DFT results

Within r²SCAN, PtCoZr4 [I422, tetragonal] is found to have an average volume per atom of 19 Å3/atom. RhFeAs [P2_1/m, monoclinic] was studied in r²SCAN, where its 3d-projected local density of states at the Fermi level per eV per iron atom equals 0.33, its 4d-projected local density of states at the Fermi level per eV per rhodium atom equals 0.23, its 4s-projected local density of states at the Fermi level per eV per arsenic atom equals 0.019 and its 4p-projected local density of states at the Fermi level per eV per arsenic atom equals 0.13. TaTiS [P4/nmm, tetragonal] was studied in DFT-LDA, where its N(E) within ~0.4 eV of E_F equals 0.587 states/eV per atom. Within r²SCAN, Zn3Mg [P6_3/mmc, hexagonal] is found to have a bulk resistivity times mean free path along the axis where the product is largest of 13.7 ×10⁻¹⁶ Ω m². InSbO4 [P2_1/c, monoclinic] was studied in r²SCAN, where its conduction-band density-of-states effective mass equals 0.24 m_0, its CB effective density of states at 300 K equals 2.9e+18 cm⁻³, its energy of the next conduction band above the lowest one equals 4.80 eV, its valence-band hole effective mass equals 1.8 m_0, its effective hole mass for density of states calculations equals 1.8 m_0 and its effective density of states for holes at T = 300 K equals 6e+19 cm⁻³. Within r²SCAN, InSrBa4 [P4/mmm, tetragonal] is found to have an average volume per atom of 56 Å3/atom. Within r²SCAN, YAuSe2 [Pc] is found to have a closest Au–Se contact distance of 2.50 angstrom and a closest Y–Se contact distance of 2.90 angstrom. Within r²SCAN, AlNiNd3S7 [P6_3, hexagonal] is found to have a constant-volume specific heat capacity at 298 K of 0.365 kJ/(kg K). Within M08-SO, Ga2AlNAs2 [Imm2, orthorhombic] is found to have a computed smallest direct gap of 2.537 eV. Within r²SCAN+U, Cu2(HF)2(HF2)F2 [C2/c] is found to have an average volume per atom of 12 Å3/atom. InAg2PdSr [Imm2, orthorhombic] was studied in r²SCAN, where its unscreened Drude ħω_p equals 5.33 eV, its minimum principal-axis bare plasma energy ħω_p,min equals 4.81 eV, its energy of the lowest plasmon mode equals 7.92 eV, its negative of the ratio of the real to the imaginary part of the permittivity at 633 nm equals 1.4, its solar-weighted absorptance of an optically thick sample equals 28 % and its VLT (10 nm film) equals 42 %. Within SevenNet-0 (machine-learned potential), a neutral In vacancy (next to 1 Hg and 5 Te) in In4HgTe3 [P2/c] (32-atom cell, from the pure elements) is found to have an E_f of 0.2 eV.